Within GGA-PBE, InSc$_2$Al$_2$N$_5$ [C2/m] is found to have a cell volume V of 213.0 Å³, a number of formula units Z of 2 and a volume per atom of 10.65 Å³.
LaNiP [I4$_1$md] was studied in r²SCAN, where its cell volume V (12 atoms) equals 228.8 Å³ and its volume per atom equals 19.07 Å³.
Within HSE, Cu$_2$GaAl$_2$ [P-3m1] is found to have a cell volume V (Z = 1) of 74.65 Å³ and a volume per atom of 14.93 Å³.
Ca$_2$Co(SO$_3$)$_3$ [P-1] was studied in r2SCAN+U, where its cell volume V (Z = 2) equals 397.2 Å³ and its volume per atom equals 13.24 Å³.
BiNb$_5$O$_{15}$ [P-1] was studied in r²SCAN, where its cell volume V equals 598.5 Å³ and its number of atoms in the cell equals 42.
Hg$_3$BeSTe$_3$ [R3m] was studied in GGA-PBEsol, where its cell volume V (hexagonal axes, Z = 3) equals 696.8 Å³.
Within HSE06+D3, C8H8OSe2 [P-1] is found to have a cell volume V (38 atoms) of 427.7 Å³.
Within r²SCAN, Pd2AuZn [Fm-3m] is found to have a cell volume V of 244.4 Å³ and a number of atoms in the cell of 16.
Cd$_3$HgS$_4$ [P3m1] was studied in r²SCAN, where its cell volume V equals 204.5 Å³ and its number of formula units Z equals 1.
Within HSE, GeSnO$_3$ [R3m] (remark: doubtful: two programs disagree under PBEsol) is found to have a cell volume V (hexagonal axes, Z = 3) of 204.5 Å³ and a volume per atom of 13.63 Å³.
Within r²SCAN, LaFe$_6$Ga$_6$ [Immm] is found to have a cell volume V (26 atoms) of 385.8 Å³ and a volume per atom of 14.84 Å³.
Within PET-OMAD-S (machine-learned potential), Ge3Sn [P3m1] is found to have a cell volume V of 204.5 Å³ and a number of formula units Z of 2.